Computed values

Calculations on Ni6SbSe2 in I4mm with r²SCAN with spin–orbit coupling yield a spin magnetization of 0.08 T.
With r²SCAN with spin–orbit coupling, we obtain for NaBaCrF6 in P312 a spin magnetization of 0.24 T.
Calculations on LaCo12B6 in R-3m with r²SCAN with spin–orbit coupling yield a spin magnetization of 0.59 T. Experimentally, it has a saturation moment per atom of 0.285 μB (5 K, at 5 T).
Calculations on MnFe5 in Amm2 with r²SCAN with spin–orbit coupling yield a spin magnetization of 2.74 T.